Simulation summary

formula & space group & functional & remark & result \\
\hline
HfV3Bi2 & Cmcm & r2SCAN meta-GGA & doubtful & unit cell volume (Z = 4) 496.6 Å³ \\
MoRe3 & I4/mmm & DFT (PBE) & - & unit cell volume (Z = 2) 121.8 Å³ \\
PbS2 & P63mc & DFT-LDA & doubtful: it relaxed to a cell whose proportions differ from the given one's by over 8% & unit cell volume (6 atoms) 132.1 Å³; volume per atom 22.02 Å³ \\
SbAuS3 & C2/c & DFT (PBE) & - & unit cell volume 472.4 Å³; number of formula units Z 4 \\
CuSnO2 & P4mm & revPBE+D3(BJ) & - & unit cell volume (4 atoms) 59.04 Å³ \\
Bi2ZnZrO6 & P21 & r2SCAN+rVV10 & - & unit cell volume 273.8 Å³; number of atoms in the cell 20 \\
Cu4HfO4 & P21/c & r2SCAN meta-GGA & - & unit cell volume 925.9 Å³; number of formula units Z 8 \\
ZnMoF6 & C2/m & r2SCAN+rVV10 & - & unit cell volume 202.5 Å³; number of formula units Z 2 \\
Ta2W2Ru & I4/mmm & PET-OMat-S (machine-learned potential) & - & unit cell volume 164.9 Å³; number of formula units Z 2 \\
trigonal IrTe2 & - & rev-vdW-DF2 & - & unit cell volume (Z = 1) 73.71 Å³; volume per atom 24.57 Å³ \\
Rh6SnSb & Fm-3m & r2SCAN meta-GGA & - & unit cell volume (Z = 4) 484.5 Å³ \\
Zr2RuZn2 & I4/mmm & BEEF-vdW & - & unit cell volume (Z = 2) 179.4 Å³ \\
FePdNi & P-6m2 & HSE06 hybrid DFT & - & unit cell volume 39.79 Å³; number of formula units Z 1 \\
MgPt2Co & C2/m & DFT (PBEsol) & - & unit cell volume 111.7 Å³; number of atoms in the cell 8 \\
TaVMo2C4 & P-3m1 & r2SCAN meta-GGA & - & unit cell volume (Z = 1) 81.44 Å³; volume per atom 10.18 Å³ \\
Ta5Rh4Pt & P4/mmm & DFT (PBEsol) & - & unit cell volume (10 atoms) 154.8 Å³ \\
AgNaSn2F6 & R3 & DFT (PBEsol) & - & unit cell volume (hexagonal axes) 455.0 Å³; number of formula units Z 3 \\
SnV2O6 & C2/m & r2SCAN meta-GGA & - & unit cell volume (Z = 2) 200.5 Å³ \\
Rb2SeCl6 & Fm-3m & r2SCAN meta-GGA & - & unit cell volume 1016 Å³; number of atoms in the cell 36 \\
PrPtSb & P63mc & r2SCAN+rVV10 & - & unit cell volume 146.9 Å³; number of formula units Z 2 \\
Ca2Ir2Hg & Immm & r2SCAN meta-GGA & - & unit cell volume (Z = 2) 217.4 Å³ \\
Pb3Sn2Se5 & R-3m & MACE-MPA-0 (machine-learned potential) & - & unit cell volume (hexagonal axes) 874.5 Å³; number of atoms in the cell 30; volume per atom 29.15 Å³ \\
BeAlB & F-43m & SevenNet-l3i5 (machine-learned potential) & - & unit cell volume (12 atoms) 122.2 Å³ \\
Sc4SnAsTe2 & P2/m & HSE06 hybrid DFT & - & unit cell volume 192.9 Å³; number of atoms in the cell 8 \\
Mg3ZnS4 & I-42m & r2SCAN meta-GGA & - & unit cell volume 349.0 Å³; number of atoms in the cell 16 \\
Ta2TiMo5 & Fmmm & r2SCAN meta-GGA & - & unit cell volume (Z = 4) 515.9 Å³ \\
cubic perovskite BaNbO3 & - & DFT (PBEsol) & - & unit cell volume (5 atoms) 67.60 Å³; volume per atom 13.52 Å³ \\
Hg2Mg5S4Se3 & R3m & PET-OMAD-S (machine-learned potential) & - & unit cell volume (hexagonal axes, 42 atoms) 1042 Å³ \\
Li & Im-3m & rVV10 & - & unit cell volume 39.54 Å³; number of atoms in the cell 2 \\
Ca2TiSiO6 & Fm-3m & rigid-ion Morse (force field) & - & unit cell volume 419.4 Å³; number of formula units Z 4 \\
Zn5SSe3Te & Imm2 & DFT (PBE) & - & unit cell volume 479.3 Å³; number of formula units Z 2 \\
CdSO4 & Cmcm & r2SCAN meta-GGA & - & unit cell volume (24 atoms) 315.6 Å³ \\